Calculated properties

compound  symmetry  functional  result
TiCoGa5  P4/mbm  r²SCAN  unit-cell volume 427.8 Å³; number of atoms in the cell 28
C2 N3 Ti3 V2  R3m, #160  LDA  unit-cell volume (hexagonal axes) 268.2 Å³; number of atoms in the cell 30
Al1 Ga7 N4 P4  P3m1, #156  OFR2  unit-cell volume 248.5 Å³; number of formula units Z 1
TiNb4Ru5  P4/mmm  r²SCAN  unit-cell volume 155.0 Å³; number of atoms in the cell 10
O1 Sb1 Se1  I4/mmm, #139  MACE-MPA-0 (machine-learned potential)  unit-cell volume 240.1 Å³; number of atoms in the cell 12
Cs1 F6 Hg1 Mn1 Rb1  F4̄3m, #216  PET-OMat-S (machine-learned potential)  unit-cell volume 726.7 Å³; number of atoms in the cell 40
Na2Ag5CuO8  P-4m2  r²SCAN  unit-cell volume (16 atoms) 194.9 Å³
HfNb6C2N5  Imm2  GGA-PBEsol  unit-cell volume (28 atoms) 303.0 Å³
Cl2 Hg7 O6  P1̄, #2  r2SCAN+rVV10  unit-cell volume 272.2 Å³; number of atoms in the cell 15
alpha-Sn  Fd-3m  GFN1-xTB (tight binding)  unit-cell volume (8 atoms) 275.5 Å³; volume per atom 34.44 Å³
As2 Ba1 Cd2  C2/m, #12  GGA-PBEsol  unit-cell volume (10 atoms) 268.1 Å³; volume per atom 26.81 Å³
Hf4 Mo1  R3̄m, #166  HSE  unit-cell volume (hexagonal axes, Z = 3) 312.5 Å³
Cu2PbSTeSe  P21  PET-MAD-S 1.6 (machine-learned potential)  unit-cell volume 302.4 Å³; number of atoms in the cell 12; volume per atom 25.20 Å³
TaNb5O15  P1  r²SCAN  unit-cell volume 269.8 Å³; number of atoms in the cell 21
Ca1 Mg7 O32 Zn24  P1, #1  r2SCANh  unit-cell volume 759.7 Å³; number of atoms in the cell 64; volume per atom 11.87 Å³
Ca2 Ga9 Sr1  R3̄m, #166  SG4  unit-cell volume (hexagonal axes) 723.1 Å³; number of atoms in the cell 36
B6 Co10 Fe12 Zn1  Fm3̄m, #225  GGA-PBE  unit-cell volume (116 atoms) 1166 Å³
C2 Mo1 Si1  P4̄m2, #115  r²SCAN  unit-cell volume 47.01 Å³; number of atoms in the cell 4
B3 Cs1 Ge1 O7  Pna2₁, #33  MS2  unit-cell volume (48 atoms) 664.3 Å³; volume per atom 13.84 Å³
Fe1 La1 Si1  P4/nmm, #129  SevenNet-0 (machine-learned potential)  unit-cell volume 120.4 Å³; number of atoms in the cell 6
Br6 Cs1 V1  C2/m, #12  HSE  unit-cell volume 618.9 Å³; number of formula units Z 2
ordered Hf₀.₈Ti₀.₂N  R3̄m, #166  r²SCAN  unit-cell volume (hexagonal axes) 336.0 Å³; number of atoms in the cell 30
Al1 C1 Na1  Pnma, #62  HSE  unit-cell volume 141.6 Å³; number of formula units Z 4; volume per atom 11.80 Å³
L12 ScAl₃  -  MACE-MPA-0 (a learned potential that was trained on PBE), at its own relaxed structure and not DFT's  unit-cell volume 69.20 Å³; number of formula units Z 1